Computed values

Task: estimate the r2SCAN meta-GGA result for Cu5Sn2S7 (C2).
Answer: ρ × λ (worst axis) 48.3 ×10⁻¹⁶ Ω m²

Task: estimate the r2SCAN+U+rVV10 result for BaAgCuCl5 (C2/c).
Answer: ρ × λ (worst axis) 584 ×10⁻¹⁶ Ω m²

Q: What does r2SCAN meta-GGA give for Ba<sub>3</sub>Al<sub>2</sub>SnGe (Imm2, no. 44)?
A: The ρ × λ (worst axis) is 438 ×10⁻¹⁶ Ω m².

Q: What does r2SCAN meta-GGA give for InGa<sub>2</sub>Sn<sub>2</sub> (I4/mmm, no. 139)?
A: The ρ × λ (worst axis) is 25.5 ×10⁻¹⁶ Ω m².

Q: What does r2SCAN meta-GGA give for Rh3Sb2Te2 (P21/c)?
A: The ρ × λ (worst axis) is 52.4 ×10⁻¹⁶ Ω m².

Q: What does r2SCAN meta-GGA give for Ba<sub>2</sub>Au<sub>3</sub>Sn<sub>5</sub> (C2/c, no. 15)?
A: The ρ × λ (worst axis) is 44.9 ×10⁻¹⁶ Ω m².

Task: estimate the r2SCAN+rVV10 result for Ag<sub>3</sub>Bi<sub>2</sub>GeTe<sub>6</sub> (C2/m, no. 12).
Answer: ρ × λ (worst axis) 39.3 ×10⁻¹⁶ Ω m²

Q: What does r2SCAN meta-GGA give for La<sub>3</sub>Pt<sub>3</sub>Al<sub>8</sub> (C2/m, no. 12)?
A: The ρ × λ (worst axis) is 43.7 ×10⁻¹⁶ Ω m².

Task: estimate the r2SCAN meta-GGA result for NiNb<sub>3</sub>Se<sub>6</sub> (P6<sub>3</sub>22, no. 182).
Answer: ρ × λ (worst axis) 267 ×10⁻¹⁶ Ω m²

Task: estimate the r2SCAN meta-GGA result for Nb3BAs (Cmcm).
Answer: ρ × λ (worst axis) 16.6 ×10⁻¹⁶ Ω m²

Task: estimate the r2SCAN meta-GGA result for HfZrTiNi2Pd2As4 (Pm).
Answer: ρ × λ (worst axis) 263 ×10⁻¹⁶ Ω m²

Task: estimate the r2SCAN meta-GGA result for Ni<sub>3</sub>AgZn<sub>4</sub> (R-3m, no. 166).
Answer: ρ × λ (worst axis) 8.63 ×10⁻¹⁶ Ω m²

Task: estimate the r2SCAN meta-GGA result for Sc<sub>2</sub>Ru (I4/mmm, no. 139).
Answer: ρ × λ (worst axis) 243 ×10⁻¹⁶ Ω m²

Q: What does r2SCAN meta-GGA give for Mg<sub>2</sub>Pt<sub>2</sub>In (C2/c, no. 15)?
A: The ρ × λ (worst axis) is 26.9 ×10⁻¹⁶ Ω m².

Task: estimate the r2SCAN meta-GGA result for VCr<sub>2</sub>PtN (P4/mmm, no. 123).
Answer: ρ × λ (worst axis) 13.0 ×10⁻¹⁶ Ω m²

Q: What does r2SCAN meta-GGA give for Pd<sub>4</sub>AuSe (C2/c, no. 15)?
A: The ρ × λ (worst axis) is 16.4 ×10⁻¹⁶ Ω m².

Task: estimate the r2SCAN meta-GGA result for Pd3Cu4Ag (I4/mmm).
Answer: ρ × λ (worst axis) 14.1 ×10⁻¹⁶ Ω m²

Task: estimate the r2SCAN meta-GGA result for Ba2PdAg (P4/mmm).
Answer: ρ × λ (worst axis) 21.8 ×10⁻¹⁶ Ω m²

Task: estimate the r2SCAN+rVV10 result for Sr<sub>3</sub>Rh<sub>2</sub>Sb<sub>4</sub> (C2/m, no. 12).
Answer: ρ × λ (worst axis) 126 ×10⁻¹⁶ Ω m²

Task: estimate the r2SCAN meta-GGA result for WRh<sub>6</sub>Sn (P4/mmm, no. 123).
Answer: ρ × λ (worst axis) 15.3 ×10⁻¹⁶ Ω m²

Q: What does r2SCAN+rVV10 give for NiMnSe<sub>4</sub> (P2/m, no. 10)?
A: The ρ × λ (worst axis) is 40.3 ×10⁻¹⁶ Ω m².

Task: estimate the r2SCAN meta-GGA result for La3Rh4As4 (Immm).
Answer: ρ × λ (worst axis) 47.4 ×10⁻¹⁶ Ω m²

Q: What does r2SCAN meta-GGA give for BaCoGa<sub>6</sub> (P4/mmm, no. 123)?
A: The ρ × λ (worst axis) is 30.1 ×10⁻¹⁶ Ω m².

Task: estimate the r2SCAN meta-GGA result for Cr<sub>2</sub>MnNi<sub>9</sub> (P4/mmm, no. 123).
Answer: ρ × λ (worst axis) 11.7 ×10⁻¹⁶ Ω m² and transport spin polarisation 9 %

Q: What does r2SCAN meta-GGA give for FeIr<sub>4</sub>Zn<sub>2</sub>Ge (P4/mmm, no. 123)?
A: The ρ × λ (worst axis) is 25.1 ×10⁻¹⁶ Ω m² and the transport spin polarisation is 43 %.

Q: What does r2SCAN meta-GGA give for HfPd<sub>2</sub>Pt (I4/mmm, no. 139)?
A: The ρ × λ (worst axis) is 19.0 ×10⁻¹⁶ Ω m².

Task: estimate the r2SCAN meta-GGA result for TiTa3Co2 (Fmm2).
Answer: ρ × λ (worst axis) 18.8 ×10⁻¹⁶ Ω m²

Q: What does r2SCAN meta-GGA give for LaPd<sub>3</sub>Zn<sub>9</sub> (C2/m, no. 12)?
A: The ρ × λ (worst axis) is 15.1 ×10⁻¹⁶ Ω m².

Task: estimate the r2SCAN meta-GGA result for Sc2ZrInB (P4/mmm).
Answer: ρ × λ (worst axis) 85.3 ×10⁻¹⁶ Ω m²

Task: estimate the r2SCAN meta-GGA result for La<sub>2</sub>PdCuSi<sub>2</sub> (P-6m2, no. 187).
Answer: ρ × λ (worst axis) 406 ×10⁻¹⁶ Ω m²

Task: estimate the r2SCAN meta-GGA result for Ni<sub>5</sub>B<sub>16</sub> (Pmma, no. 51).
Answer: ρ × λ (worst axis) 37.0 ×10⁻¹⁶ Ω m²

Task: estimate the r2SCAN meta-GGA result for La<sub>2</sub>AuZn<sub>3</sub>Al<sub>4</sub> (P-4m2, no. 115).
Answer: ρ × λ (worst axis) 20.7 ×10⁻¹⁶ Ω m²